Computed values

crystal; space group; functional; result
PdRu3Zr2Si3; Amm2, No. 38; r²SCAN; "volume of the unit cell 273.1 Å³; number of formula units Z 2"
Al3BN4; P-43m, No. 215; LDA; volume of the unit cell (8 atoms) 72.18 Å³
SnGeN2; I-42d, No. 122; optB88-vdW; "volume of the unit cell 242.9 Å³; number of formula units Z 4; volume per atom 15.18 Å³"
Zn7Rh; Fm-3m, No. 225; MACE-MPA-0 (machine-learned potential); "volume of the unit cell 460.0 Å³; number of formula units Z 4"
In3GaSe4; Cm; PBE+D3(BJ); "volume of the unit cell 449.5 Å³; number of formula units Z 2"
NiZrHfP; Pm, No. 6; PBE; "volume of the unit cell 132.3 Å³; number of atoms in the cell 8; volume per atom 16.54 Å³"
In4NAs3; R3m, No. 160; PBEsol; "volume of the unit cell (hexagonal axes) 594.5 Å³; number of atoms in the cell 24"
AcLaBa2O4I2; Amm2, No. 38; r²SCAN; "volume of the unit cell (20 atoms) 534.8 Å³; volume per atom 26.74 Å³"
Bi4PbSnBe2; I-4, No. 82; optPBE-vdW; "volume of the unit cell (Z = 2) 521.7 Å³; volume per atom 32.60 Å³"
SrYNiO4; I4mm; r²SCAN; "volume of the unit cell 168.7 Å³; number of formula units Z 2; volume per atom 12.05 Å³"
PtCs2H4; P42/mnm, No. 136; PET-OMAD-S+D3(BJ) (machine-learned potential); volume of the unit cell (Z = 2) 297.0 Å³
Sn3GeC4; P-43m, No. 215; revTPSS; "volume of the unit cell 121.2 Å³; number of atoms in the cell 8"
ScSbO4; P2/c; PBE; volume of the unit cell (Z = 2) 144.4 Å³
B6N5As; Pmm2; PBEsol; "volume of the unit cell 83.09 Å³; number of formula units Z 1; volume per atom 6.925 Å³"
AgInTe2; I-42d; PBE0; "volume of the unit cell 545.9 Å³; number of atoms in the cell 16; volume per atom 34.12 Å³"
NbTaTi6Si8; Cmmm, No. 65; PBEsol; "volume of the unit cell 465.3 Å³; number of atoms in the cell 32"
AlGa2AsSb2; I-4m2, No. 119; PBEsol; volume of the unit cell (12 atoms) 255.6 Å³
β-W-type InNb3; -; HISS; volume of the unit cell (8 atoms) 147.3 Å³
pyrite-type MnS2; -; r2SCAN+rVV10; "volume of the unit cell 218.6 Å³; number of formula units Z 4; volume per atom 18.22 Å³"
AlCoGe; Imma, No. 74; MACE-MPA-0 (machine-learned potential); "volume of the unit cell 356.4 Å³; number of formula units Z 8"
Sn4TeS3Se4; P3m1, No. 156; PBEsol; "volume of the unit cell 307.3 Å³; number of atoms in the cell 12"
In4Sr; I4/mmm, No. 139; HSE06; "volume of the unit cell 295.4 Å³; number of formula units Z 2"
AgCsSe; P4/nmm, No. 129; PBEsol; volume of the unit cell (6 atoms) 175.7 Å³
Nb4Ni; Fmmm; r²SCAN; "volume of the unit cell 329.3 Å³; number of atoms in the cell 20"